Simulation summary

| crystal | space group | functional | result |
|---|---|---|---|
| YNiSb₂ | P4/nmm, no. 129 | r²SCAN | electrons per atom (filled shells, Y 4d) 2.2; band centre from the Fermi level (filled shells, Y 4d) -2.80 eV; electrons per atom (filled shells, Ni 3d) 9.0; band centre from the Fermi level (filled shells, Ni 3d) -1.83 eV; electrons per atom (filled shells, Sb 5s) 1.6; band centre from the Fermi level (filled shells, Sb 5s) -9.77 eV |
| Ca₇MnN₆ | Pbcn, no. 60 | r²SCAN | electrons per atom (filled shells, Mn 3d) 5.2; band centre from the valence band top (filled shells, Mn 3d) -3.88 eV; electrons per atom (filled shells, N 2p) 4.7; band centre from the valence band top (filled shells, N 2p) -2.96 eV |
| La₃Co₇C₂ | R3̄m, no. 166 | r²SCAN | electrons per atom (filled shells, C 2p) 3.4; band centre from the Fermi level (filled shells, C 2p) -5.19 eV |
| CsAcCdTe₃ | Cmcm, no. 63 | r2SCAN+rVV10 | electrons per atom (filled shells, Cs 5p) 6.0; band centre from the valence band top (filled shells, Cs 5p) -8.09 eV; electrons per atom (filled shells, Cd 4d) 10; band centre from the valence band top (filled shells, Cd 4d) -8.20 eV; electrons per atom (filled shells, Ac 6d) 1.9; electrons per atom (filled shells, Ac 5f) 0.5 |
| KPbF₃ | P2₁3, no. 198 | r²SCAN | electrons per atom (filled shells, K 3p) 6.0; band centre from the valence band top (filled shells, K 3p) -11.35 eV; electrons per atom (filled shells, Pb 6s) 1.9; band centre from the valence band top (filled shells, Pb 6s) -4.84 eV; electrons per atom (filled shells, Pb 6p) 0.7; band centre from the valence band top (filled shells, Pb 6p) -3.31 eV |
| AgAuIn₄ | P4/mmm, no. 123 | r²SCAN | electrons per atom (filled shells, In 5p) 2.0; band centre from the Fermi level (filled shells, In 5p) -3.39 eV |
| Tl₂UZrO₆ | Fm3̄m, no. 225 | r²SCAN | electrons per atom (filled shells, Tl 6s) 1.8; band centre from the valence band top (filled shells, Tl 6s) -3.05 eV; electrons per atom (filled shells, Tl 6p) 0.5; band centre from the valence band top (filled shells, Tl 6p) -3.56 eV; electrons per atom (filled shells, U 6d) 1.8; band centre from the valence band top (filled shells, U 6d) -4.56 eV |
| Sc₂Se | C2/m, no. 12 | r²SCAN | electrons per atom (filled shells, Sc 3d) 2.0; band centre from the Fermi level (filled shells, Sc 3d) -1.36 eV; electrons per atom (filled shells, Se 4p) 4.7; band centre from the Fermi level (filled shells, Se 4p) -4.78 eV |
| Rb2EuF6 | P-3m1 | r²SCAN | electrons per atom (filled shells, F 2p) 5.5; band centre from the valence band top (filled shells, F 2p) -1.38 eV |
| TlInZrCl₆ | P3̄1c, no. 163 | r2SCAN+rVV10 | electrons per atom (filled shells, Zr 4d) 2.4; electrons per atom (filled shells, Cl 3p) 5.4; band centre from the valence band top (filled shells, Cl 3p) -2.59 eV |
| SrRuPdAs2 | I-4m2 | r²SCAN | electrons per atom (filled shells, As 4p) 3.8; band centre from the Fermi level (filled shells, As 4p) -4.22 eV |
| Sc4Fe7Ge6 | Im-3m | r²SCAN | electrons per atom (filled shells, Ge 4p) 3.2; band centre from the Fermi level (filled shells, Ge 4p) -3.46 eV |